DFT results

* palmierite-type V2Sr3O8: r²SCAN volume of the conventional unit cell (hexagonal axes, Z = 3) 551.4 Å³
* NpCsO4 [#123]: GGA-PBE volume of the conventional unit cell (Z = 1) 119.3 Å³, volume per atom 19.88 Å³